Calculated properties

HfZr₂TiN₂ in Amm2 by PBEsol+DMFT -> electronic heat capacity coefficient γ 7.872 mJ/(mol K²)
Y3Co3Si7 in Amm2 by r²SCAN -> energy above hull 10 meV/atom, cohesive energy 5.25 eV/atom, states at Fermi level 0.43 per eV per atom, unenhanced Sommerfeld coefficient 13.3 mJ/(mol K²), density 5.16 g/cm³
alpha-B in R-3m by r²SCAN -> isochoric heat capacity (50 K) 0.1 J/(mol K), isochoric heat capacity (100 K) 0.9 J/(mol K), isochoric heat capacity (200 K) 5.4 J/(mol K), isochoric heat capacity (298 K) 10.7 J/(mol K), isochoric heat capacity (600 K) 19.4 J/(mol K), isochoric heat capacity (1000 K) 22.7 J/(mol K) [experiment: B (β, R-3m): heat capacity 11.32 J/(mol K) (298.15 K)]
Ru₅IrNi₃ in P31m by PBEsol+DMFT -> electronic heat capacity coefficient γ 40.905 mJ/(mol K²)
(112̄0) TiCo₂P₂ surface in P3̄m1, 5.4 Å thick by PBEsol+DMFT -> electronic heat capacity coefficient γ 24.185 mJ/(mol K²)
La₂TiPd₃As₄ in P4̄m2 by r²SCAN -> energy above hull 111 meV/atom, cohesive energy 4.66 eV/atom, states at Fermi level 0.43 per eV per atom, unenhanced Sommerfeld coefficient 10.2 mJ/(mol K²), density 7.82 g/cm³
La₅Co₂Cu in I4/mcm by r²SCAN -> energy above hull 99 meV/atom, cohesive energy 4.11 eV/atom, states at Fermi level 0.95 per eV per atom, unenhanced Sommerfeld coefficient 18.00 mJ/(mol K²), density 6.96 g/cm³
Ba₆Te₅S in C2/m by r²SCAN+rVV10 -> vibrational entropy (50 K) 115 J/(mol K), vibrational entropy (100 K) 271 J/(mol K), vibrational entropy (200 K) 462 J/(mol K), vibrational entropy (298 K) 578 J/(mol K), vibrational entropy (600 K) 786 J/(mol K), vibrational entropy (1000 K) 938 J/(mol K)
Y₃IrGa₅ in P6̄2m by r²SCAN -> energy above hull 0.0 meV/atom, cohesive energy 4.58 eV/atom, states at Fermi level 0.29 per eV per atom, unenhanced Sommerfeld coefficient 6.12 mJ/(mol K²), density 7.57 g/cm³, formation energy with spin-orbit coupling -0.835 eV/atom
Ni6CoSb in P-6m2 by PBEsol+DMFT -> electronic heat capacity coefficient γ 112.08 mJ/(mol K²)
Ba₄SrO₅ in I4/m by r²SCAN -> isochoric heat capacity (50 K) 80 J/(mol K), isochoric heat capacity (100 K) 158 J/(mol K), isochoric heat capacity (200 K) 216 J/(mol K), isochoric heat capacity (298 K) 233 J/(mol K), isochoric heat capacity (600 K) 245 J/(mol K), isochoric heat capacity (1000 K) 248 J/(mol K)
orthorhombic MnFeP by r²SCAN -> isochoric heat capacity (50 K) 7.5 J/(mol K), isochoric heat capacity (100 K) 29.1 J/(mol K), isochoric heat capacity (200 K) 54.9 J/(mol K), isochoric heat capacity (298 K) 64.5 J/(mol K), isochoric heat capacity (600 K) 72.0 J/(mol K), isochoric heat capacity (1000 K) 73.8 J/(mol K)
MgCu₉In₂ in R3̄m by r²SCAN -> energy above hull 57 meV/atom, cohesive energy 3.48 eV/atom, states at Fermi level 0.37 per eV per atom, unenhanced Sommerfeld coefficient 10.6 mJ/(mol K²), density 8.09 g/cm³
Tl₂AgSn₃S₈ in R3m by r²SCAN+rVV10 -> energy above hull 66 meV/atom, cohesive energy 3.46 eV/atom, states at Fermi level 0.28 per eV per atom, unenhanced Sommerfeld coefficient 9.2 mJ/(mol K²), density 4.94 g/cm³, formation energy with spin-orbit coupling -0.373 eV/atom
CaAuIn in Pnma by r²SCAN -> energy above hull 0.0 meV/atom, cohesive energy 3.40 eV/atom, states at Fermi level 0.38 per eV per atom, unenhanced Sommerfeld coefficient 2.67 mJ/(mol K²), density 8.15 g/cm³, formation energy with spin-orbit coupling -0.783 eV/atom
PdSbTe in P2₁/c by r²SCAN+rVV10 -> energy above hull 22 meV/atom, cohesive energy 3.61 eV/atom, states at Fermi level 0.47 per eV per atom, unenhanced Sommerfeld coefficient 3.30 mJ/(mol K²), density 7.98 g/cm³, formation energy with spin-orbit coupling -0.356 eV/atom
Y₃RhCu₂ in P3̄m1 by r²SCAN -> energy above hull 23 meV/atom, cohesive energy 4.71 eV/atom, states at Fermi level 0.68 per eV per atom, unenhanced Sommerfeld coefficient 9.60 mJ/(mol K²), density 6.71 g/cm³
chalcopyrite cadmium tin diphosphide (CdSnP2) by r²SCAN+rVV10 -> volume at 300 K 25.37 Å³/atom, density at 300 K 4.80 g/cm³, static bulk modulus 68 GPa, bulk modulus at 0 K 66 GPa, bulk modulus at 300 K 66 GPa, heat capacity at constant pressure at 300 K 90.8 J/(mol K) [experiment: density 4.853 g/cm³ (chalcopyrite, X-ray)]
La₅Pb₃Se in P6₃/mcm by r²SCAN -> energy above hull 0.0 meV/atom, cohesive energy 4.58 eV/atom, states at Fermi level 0.47 per eV per atom, unenhanced Sommerfeld coefficient 9.99 mJ/(mol K²), density 7.83 g/cm³, formation energy with spin-orbit coupling -1.194 eV/atom
Fe3GaAl2 in P4/mmm by PBEsol+DMFT -> electronic heat capacity coefficient γ 35.046 mJ/(mol K²)
Mn₂Pd₈Te in C2/m by r²SCAN -> energy above hull 39 meV/atom, cohesive energy 4.11 eV/atom, states at Fermi level 0.43 per eV per atom, unenhanced Sommerfeld coefficient 11.2 mJ/(mol K²), density 10.56 g/cm³, formation energy with spin-orbit coupling -0.326 eV/atom
KNp₂Cl₈ in P1̄ by r²SCAN+U -> energy above hull 27 meV/atom, states at Fermi level 0.42 per eV per atom, unenhanced Sommerfeld coefficient 11.0 mJ/(mol K²), density 4.61 g/cm³, states at Fermi level with spin-orbit coupling 0.50 per eV per atom
FeCu2Al4 in I4/mmm by PBEsol+DMFT -> electronic heat capacity coefficient γ 11.004 mJ/(mol K²)
CoCuAl in I4mm by PBEsol+DMFT -> electronic heat capacity coefficient γ 4.083 mJ/(mol K²)